Simulation summary

| crystal | space group | method | result |
|---|---|---|---|
| FeCl3 | P312 | r2SCAN+U+rVV10 | average on-site harmonic force constant for iron 146 N/m; average on-site harmonic force constant for chlorine 87 N/m |
| Bi₂GeO₅ | Cm | r2SCAN | average on-site harmonic force constant for bismuth 211 N/m; average on-site harmonic force constant for germanium 504 N/m; average on-site harmonic force constant for oxygen 201 N/m |
| AgCrSnS₄ | Imma | r2SCAN | average on-site harmonic force constant for silver 60 N/m; average on-site harmonic force constant for chromium 176 N/m; average on-site harmonic force constant for tin 168 N/m; average on-site harmonic force constant for sulfur 138 N/m |
| Rb2PdF4 | P4/mmm | r2SCAN | average on-site harmonic force constant for rubidium 40 N/m; average on-site harmonic force constant for palladium 402 N/m; average on-site harmonic force constant for fluorine 108 N/m |
| Y6UO12 | R-3 | r2SCAN | average on-site harmonic force constant for yttrium 233 N/m; average on-site harmonic force constant for uranium 663 N/m; average on-site harmonic force constant for oxygen 170 N/m |
| ZrS₃ (zirconium trisulfide) | P2₁/m | r2SCAN+rVV10 | average on-site harmonic force constant for zirconium 238 N/m; average on-site harmonic force constant for sulfur 153 N/m |
| AgAsS | Pnma | r2SCAN | average on-site harmonic force constant for silver 49 N/m; average on-site harmonic force constant for arsenic 164 N/m; average on-site harmonic force constant for sulfur 126 N/m |